Calculated properties

Mg7Zr in I4/mmm by r2SCAN => energy above hull (E_hull) 17 meV atom⁻¹, cohesive energy 2.20 eV/atom, DOS(EF) 0.45 per eV per atom, Sommerfeld parameter γ from the bare DOS at EF 8.48 mJ/(mol K²), mass per unit volume 2.43 g/cm³
ZrNi4P2 in P42/mnm by r2SCAN => energy above hull (E_hull) 0.0 meV atom⁻¹, cohesive energy 5.29 eV/atom, DOS(EF) 0.82 per eV per atom, Sommerfeld parameter γ from the bare DOS at EF 13.58 mJ/(mol K²), mass per unit volume 7.64 g/cm³
La3Mg2Ag3 in P63/mcm by r2SCAN => energy above hull (E_hull) 29 meV atom⁻¹, cohesive energy 3.22 eV/atom, DOS(EF) 0.81 per eV per atom, Sommerfeld parameter γ from the bare DOS at EF 15.20 mJ/(mol K²), mass per unit volume 6.16 g/cm³
Ni4RhPt in P4/mmm by r2SCAN => energy above hull (E_hull) 54 meV atom⁻¹, cohesive energy 4.96 eV/atom, DOS(EF) 1.18 per eV per atom, Sommerfeld parameter γ from the bare DOS at EF 16.68 mJ/(mol K²), mass per unit volume 12.19 g/cm³, formation energy per atom including spin-orbit coupling -0.005 eV/atom